Q: What does HSE06 give for AsNb$_3$P$_5$Ta$_2$V (space group Cm)?
A: The calculated bandgap is 0.00 eV.

Q: What does r²SCANh give for O$_{16}$PbZn$_7$ (space group R-3)?
A: The V/N is 10.3 Å^3/atom.

Q: What does r²SCAN give for MgNbRu$_2$ (space group P4/mmm)?
A: The maximum ρλ over the transport axes is 17.0 ×10⁻¹⁶ Ω m².

Task: estimate the r²SCAN+U result for MnNa$_2$O$_7$P$_2$ (space group P-1).
Answer: electron effective mass along a direction 7° from [11−1] 0.48 mₑ, electron effective mass in a direction tilted 15 degrees from the a axis 0.50 mₑ and electron effective mass along a direction 24° from [111] 0.52 mₑ

Task: estimate the r²SCAN with HSE06 band edges result for Sr on Cs's site in Cs3ZnH5 (space group I4/mcm) (site 8h at 0.18 0.68 0, in equilibrium with the phases into which the crystal would decompose).
Answer: defect formation energy E^f for a mid-gap Fermi level 0.23 eV

Task: estimate the HSE06 result for H$_4$LiN$_2$O$_6$RbS$_2$ (space group P-1).
Answer: calculated lowest direct bandgap 7.26 eV and calculated E$_g$^SOC 7.21 eV

Task: estimate the r²SCAN result for rock-salt BaTe (space group Fm-3m) (-0.75% biaxial strain in the (001) plane).
Answer: minimum optical phonon frequency ω$_{min}$ at the Γ point (imaginary modes negative) 91.25 cm⁻¹, κ$_l$,avg (300 K) 9.072 W/(m·K), phonon thermal conductivity perpendicular to the c-axis at 300 K 9.498 W/(m·K), lattice contribution to the c-axis thermal conductivity at 300 K 8.219 W/(m·K) and directionally averaged lattice thermal conductivity at 300 K without isotope scattering 9.393 W/(m·K)

Q: What does r²SCAN give for the (100) Al$_{18}$Mg$_3$Ta$_2$ surface (space group Fd-3m) (top layer MgAl$_4$, then 2 Al)?
A: The work function is 3.96 eV.

Task: estimate the r²SCAN result for La$_6$RhZn$_2$ (space group P-62m).
Answer: density ρ 6.76 g/cc

Task: estimate the r²SCAN result for EuGa$_3$Pd (space group Cmcm).
Answer: rigidity modulus 43.3 GPa, Young's modulus 111 GPa, ν 0.28, density ρ 8.00 g/cc, bulk modulus 82.5 GPa and universal elastic anisotropy index 0.27

Q: What does r²SCAN give for KBiP4O12 (space group P21/c)?
A: The rigidity modulus is 29.5 GPa, the Young's modulus is 75.4 GPa, the ν is 0.28, the density ρ is 3.80 g/cc, the bulk modulus is 53.9 GPa and the universal elastic anisotropy index is 0.88.

Q: What does r²SCAN give for Cu$_3$SSe (space group Ama2)?
A: The C$_{abs}$/V of a small sphere in water (400–700 nm) is 8.0 μm²/μm³ and the C$_{abs}$/V of a small sphere in water (700–1350 nm) is 21 μm²/μm³.

Q: What does r²SCAN give for AlCo$_6$Pt (space group R-3m)?
A: The density ρ is 9.92 g/cc, the energy above the convex hull of competing phases is 130 meV atom⁻¹, the cohesive energy is 4.85 eV/atom and the D(E$_F$) is 0.62 per eV per atom.

Task: estimate the HSE06 result for Mg$_3$O$_5$Zn$_2$ (space group C2/m) (-1.5% biaxial strain in the (010) plane).
Answer: minimum optical phonon frequency ω$_{min}$ at the Γ point (imaginary modes negative) 145.2 cm⁻¹

Task: estimate the r²SCAN result for Au$_6$MgZn$_5$ (space group Cmmm).
Answer: absorptive part of the interband relative permittivity at 3 eV 6.3 and absorptive part of the interband relative permittivity at 5 eV 3.5

Q: What does r²SCAN give for HfAsSb (space group P4/nmm)?
A: The heat of formation is -0.49 eV/atom.

Task: estimate the HSE06 result for the complex formed by Al-site Zn and O-site F (ZnAl–FO) in sapphire (Al$_2$O$_3$).
Answer: association energy (> 0 is attractive) for E$_F$ at the VBM -0.17 eV, association energy (> 0 is attractive) for E$_F$ at midgap 0.86 eV, association energy (> 0 is attractive) for E$_F$ at the CBM 0.89 eV and association energy (> 0 is attractive) for neutral defects 7.88 eV

Task: estimate the r²SCAN+rVV10 result for C$_{22}$H$_{28}$Br$_2$N$_4$O$_2$PdS$_2$ (space group P-1).
Answer: size of the S NMR quadrupolar coupling C$_Q$ 30.8 MHz, highest nuclear quadrupole resonance frequency of sulfur 15.6 MHz, V$_{zz}$(Br) 39.7 ×10²¹ V/m², EFG asymmetry (Br) 0.31, size of the Br NMR quadrupolar coupling C$_Q$ 297 MHz and highest nuclear quadrupole resonance frequency of bromine 151 MHz

Task: estimate the r²SCAN result for Gd$_5$Si$_3$ on a silicon(111) substrate, with Cl segregated at the interface.
Answer: γ$_{int}$ -0.78 J m⁻²

Q: What does r²SCAN+rVV10 and PBEsol+U give for MnSeTe$_4$Zn$_4$ (space group I-4)?
A: The maximum e$_{33}$ over all directions is 0.04 C m⁻², the maximum longitudinal piezoelectric strain coefficient is 0.7 pC/N, the maximum shear piezoelectric response d$_{shear}$ is 1.2 pC/N, the abs(d$_h$) is 0.0 pC/N, the longitudinal g$_{max}$ is 7.2 mV m/N and the highest thickness coupling coefficient k_t² is 0.0 %.

Q: What does r²SCAN give for C$_2$CoGaV$_4$ (space group P-6m2)?
A: The maximum ρλ over the transport axes is 63.0 ×10⁻¹⁶ Ω m².

Task: estimate the r²SCAN + SOC result for electrons in Sr3Ge2N2 (space group P21/m) (remark: The undoped crystal's own electrons and holes change the coefficient by 10 μV/K or more up to 10²¹ per cm³ at 300 K, up to 10²¹ at 600 K and up to 10²¹ at 900 K, and the second set's often at heavier doping and lower temperature too. Those values hang on the overlap, and on giving electrons and holes the same relaxation time. r2SCAN can close a real gap. HSE06 gives these bands no gap).
Answer: Seebeck coefficient at 300 K and a carrier concentration of 1e+18 cm⁻³ -3 μV K⁻¹, Seebeck coefficient at 300 K and a carrier concentration of 1e+19 cm⁻³ -3 μV K⁻¹, Seebeck coefficient at 300 K and a carrier concentration of 1e+20 cm⁻³ -3 μV K⁻¹ and Seebeck coefficient at 300 K and a carrier concentration of 1e+21 cm⁻³ -2 μV K⁻¹

Task: estimate the r²SCAN+rVV10 result for Br$_6$HgPdRb$_2$ (space group I4/mmm).
Answer: electron effective mass in the ab plane 2.0 mₑ and effective electron mass in the c direction 0.15 mₑ

Q: What does rev-vdW-DF2 give for a neutral missing Ir atom (VIr) (site 4 of 5) in Hf$_3$Ir$_{12}$Sc (space group P4/mmm) (32-atom cell, from the pure elements) (remark: doubtful: it includes the strain energy of another functional's geometry)?
A: The formation energy is 2.52 eV.

Q: What does Boltzmann equation in r²SCAN+U give for monoclinic CuMnO$_2$?
A: The relative contribution of phonon coherences to the lattice thermal conductivity at 300 K (BTE, r2SCAN+U) is 0.56 % and the average phonon linewidth-to-frequency ratio at 300 K from the Boltzmann transport equation with r2SCAN+U is 2.01 %.

Task: estimate the r²SCAN+U result for Ca2TiWO6 (space group P21/c).
Answer: density ρ 5.83 g/cc and energy above the convex hull of competing phases 51 meV atom⁻¹

Q: What does HSEsol give for Si$_2$V (space group Cmcm)?
A: The calculated bandgap is 0.00 eV.
As measured, Si2V (P6222) has a band gap of 0 eV (a metal, no gap).

Q: What does r²SCAN give for B$_2$Rh$_5$Sc$_3$ (space group P4/mbm) (remark: metallic, and in good metals electrons carry most of the heat)?
A: The κ$_{el}$ at 300 K from the Wiedemann–Franz relation is 44 W/(m·K), the K/G is 2.04, the longitudinal sound velocity is 6.22 km s⁻¹, the shear sound velocity is 3.38 km s⁻¹, the Debye sound velocity v$_D$ is 3.77 km s⁻¹, the T$_{Debye}$ is 469 K and the amorphous limit of the lattice thermal conductivity is 1.3 W/(m·K).

Task: estimate the r²SCAN+rVV10 result for C8H15B9O2Ru (space group P21).
Answer: hole effective mass along b 10 mₑ

Q: What does PBEsol give for tetragonal zircon BiO$_4$V (space group I4$_1$/amd)?
A: The heat of formation is -2.05 eV/atom.

Q: What does PET-OMat-S (machine-learned potential) give for AlC$_2$V (space group P3m1)?
A: The heat of formation is 0.05 eV/atom.

Task: estimate the r²SCAN+U result for BaCoNb$_2$O$_8$ (space group P-1).
Answer: first-neighbor distance r(Nb–O) 1.77 Å, first-neighbor distance r(Co–O) 1.83 Å and first-neighbor distance r(Ba–O) 2.68 Å